Computed values

tetragonal TaNb$_{5}$Ir$_{2}$ intermetallic (P$\bar{4}$m2) by r²SCAN → volume per atom 17.1 A^3/atom
triclinic F$_{6}$MgO$_{2}$V$_{2}$ (P1) by HSE → largest unsigned sphere-projected magnetic moment among vanadium sites 0.76 Bohr magnetons, largest unsigned sphere-projected magnetic moment among oxygen sites 0.12 Bohr magnetons
β-(Al$_{x}$Ga$_{1-x}$)$_{2}$O$_{3}$ (x = 0.625)/β-AlGaO$_{3}$ heterojunction, (001) orientation, at the in-plane lattice constant of β-AlGaO$_{3}$ by a dielectric-dependent hybrid with spin–orbit coupling → CBM of β-AlGaO$_{3}$ relative to β-Al$_{1.25}$Ga$_{0.75}$O$_{3}$ -0.213 eV, theoretical band gap of β-Al$_{1.25}$Ga$_{0.75}$O$_{3}$ 6.644 eV, theoretical band gap of β-AlGaO$_{3}$ 6.349 eV
orthorhombic DyNiIn$_{2}$ intermetallic (Cmcm) by r²SCAN → bare intraband plasma frequency ħω_p 3.75 eV, smallest eigenvalue of the unscreened plasma frequency tensor 3.18 eV, position of the lowest plasmon resonance 12.85 eV, negative of the ratio of the real to the imaginary part of the permittivity at 633 nm 0.02, solar-weighted absorptance of an optically thick sample 44 %, visible light transmittance of a 10 nm film 26 %